{"compound": "Zn4(P2S6)3", "space_group": "#12", "system": "H_i", "method": "DD-RSH-CAM", "E(+/−) - E_VBM [eV]": 2.17, "E_CBM - E(+/−) [eV]": 1.35}
{"compound": "CaLa2Fe3O9", "space_group": "#62", "method": "r²SCAN+U", "mh* (∥ a) [m_e]": 0.70, "effective mass of holes in the c direction [m_e]": 0.82, "effective hole mass parallel to b [m_e]": 28}
{"compound": "a-Y2O3", "system": "Ni_i", "method": "hybrid DFT (HSE06)", "remark": "this method missed its lab check; a learned potential made the glass", "spread (1σ) across sites of the vertical defect level above Ev for charge +3 to +2 [eV]": 0.35, "spread (1σ) across sites of the vertical defect level above Ev for charge +2 to +1 [eV]": 0.46, "spread (1σ) across sites of the vertical defect level above Ev for charge +1 to +2 [eV]": 0.37, "spread (1σ) across sites of the vertical defect level above Ev for charge 0 to +1 [eV]": 0.21}
{"compound": "Cu3VSeS3", "space_group": "#160", "method": "DFT (r2SCAN)", "n(S 3p) per atom summed over filled states": 4.7, "centroid of the occupied S 3p PDOS (E_VBM = 0) [eV]": -3.93}